{"formula": "Rb₂Zn₂AsP", "sg": "P6̄m2, No. 187", "case": "v_P defect, in the growth that favours it most", "xc": "r²SCAN+rVV10 with HSE06 band edges", "remark": "further charges may be stable", "E_form (EF at midgap) [eV]": 2.15}